Simulation summary

DFT (r2SCAN) predicts that Ca2InSn in P4/mmm, no. 123 has an ε″ (interband, 0.5 eV) of 38, an ε″ (interband, 0.75 eV) of 24, an ε″ (interband, 1 eV) of 21, an ε″ (interband, 1.25 eV) of 23, an ε″ (interband, 1.5 eV) of 16 and an ε″ (interband, 2 eV) of 8.8.

r2SCAN+U gives BaZnCoF6 in C2/c, no. 15 a paramagnetic Curie temperature θp of -0.26 K.

r2SCAN+rVV10 predicts that aluminum monoselenide in C2/m, no. 12 has an Al 3p electron count per atom (filled states) of 1.7, a Se 4p electron count per atom (filled states) of 4.5 and a selenium 4p band centre (filled states only, valence band top at zero) of -3.33 eV.

r2SCAN and r2SCAN+rVV10 gives gallium(III) sulfide in Cm, no. 8 a largest component of the Pockels tensor of 2.59 pm/V, a maximum n³r of 28.9 pm/V and a highest n³r normalized by the relative permittivity in the field direction of 3.44 pm/V.

r2SCAN+D3(BJ) gives a neutral hafnium vacancy defect (Vac(Hf)) (next to 6 Se) in Hf2Sn2S3Se5 in P3m1, no. 156 (36-atom supercell) (remark: doubtful: the moment doesn't fit the electron count, so bands are partly filled on this k-mesh) a total magnetization of the cell of 2.256 μ_B and a largest local magnetic moment (spin contribution) of 0.301 μ_B.

DFT (r2SCAN) gives Y4Mg3Al in R-3m, no. 166 an enthalpy of formation of -0.21 eV atom⁻¹.

hybrid DFT (HSE06) gives an iodine vacancy defect (Vac(I)) in Tc3Se4I in P2_1/c, no. 14 a transition level ε(0/1+) measured from the VBM of 0.72 eV, a transition level ε(0/1+) measured down from the CBM of 0.73 eV, a transition level ε(1−/0) measured from the VBM of 0.98 eV and a transition level ε(1−/0) measured down from the CBM of 0.47 eV.

r2SCAN+rVV10 gives Ag3Bi7S12 in C2/m a density of 6.84 g/cm3, an energy above the convex hull of competing phases of 2 meV atom⁻¹ and a crystal binding energy relative to isolated atoms of 3.31 eV atom⁻¹.

r2SCAN + SOC predicts that positive charge carriers (holes) in Ca2Ge7O16 in P-4b2, no. 117 (remark: The holes are so heavy that they may hop rather than move in bands, which the calculation assumes) has a largest ratio of power factor to scattering time at 300 K of 6.0 ×10¹⁰ W/(m K² s), a largest ratio of power factor to scattering time at 600 K of 9.5 ×10¹⁰ W/(m K² s) and a largest ratio of power factor to scattering time at 900 K of 10 ×10¹⁰ W/(m K² s).

r2SCAN+rVV10 gives CaInBr3 in Cmcm, no. 63 a √⟨u_a²⟩ of Br at 298 K of 0.150 angstrom, a square root of the b-axis mean-square displacement of Br at 298 K of 0.175 angstrom and a 298 K rms displacement ⟨u_c²⟩^(1/2) of bromine atoms of 0.169 angstrom.

DFT (r2SCAN) gives CoNi4Ga5 in P4/mmm, no. 123 a resistivity–mean free path product along the worst axis of 12.5 ×10⁻¹⁶ Ω m² and a transport spin polarization Pt of 28 %.

HSE06 + SOC predicts that Ga3AsS3 in Cm has a Seebeck coefficient α (undoped, direction of maximum σ, T = 900 K) of -149 uV/K, an undoped Seebeck coefficient along the second-best conducting direction at 900 K of -1035 uV/K and a thermopower S at 900 K (undoped, direction of third-highest electrical conductivity) of -670 uV/K.